Simulation summary

Calculations on trigonal yttrium oxide (Y$_{2}$O) in P$\bar{3}$m1 with SevenNet-l3i5 (machine-learned potential) yield a bulk elastic modulus of 83 GPa.